We ran r2SCAN on the (010) surface plane of OsLa2LiO6 (P2_1/c) (O termination above O) and found that its γ_surf is 1.22 J m⁻².